Simulation summary

VCr7 (I4/mmm, tetragonal) / r2SCAN-L / unit-cell volume 183.7 Å³ / number of atoms in the cell 16
Mg4AsBr5 (P-62m, hexagonal) / PBEsol / conventional cell volume (Z = 1) 287.1 Å³
NaHV2O6 (R3, rhombohedral) / PET-MAD-S 1.6 (machine-learned potential) / unit-cell volume (hexagonal axes) 322.9 Å³ / number of formula units Z 3
Cs2Se5 (C2/m) / HSE06 / unit-cell volume (Z = 2) 498.7 Å³
La6LuScO2 (Fm-3m, cubic) / PBEsol / cell volume 1032 Å³ / number of atoms in the cell 40
MgGa2GeN4 (I-42m, tetragonal) / r2SCAN / volume of the unit cell 185.1 Å³ / number of atoms in the cell 16
LaNi4Cu (P-6m2) / r2SCAN / conventional cell volume (6 atoms) 85.26 Å³ / volume per atom 14.21 Å³
CuSe (copper monoselenide) (F-43m, cubic) / PBEsol / unit cell volume 158.4 Å³ / number of formula units Z 4
SnF2 (tin(II) fluoride) (Fdd2, orthorhombic) / r2SCAN / unit cell volume 447.8 Å³ / number of atoms in the cell 24
zirconium carbosulfide MAX phase (P6_3/mmc, hexagonal) / r2SCAN / cell volume 124.2 Å³ / number of formula units Z 2
AgScS2 (P3m1, trigonal) / LDA / unit cell volume 77.62 Å³ / number of formula units Z 1
Li2CuPdO4 (P2/m, monoclinic) / r2SCAN / volume of the unit cell (8 atoms) 75.68 Å³ / volume per atom 9.460 Å³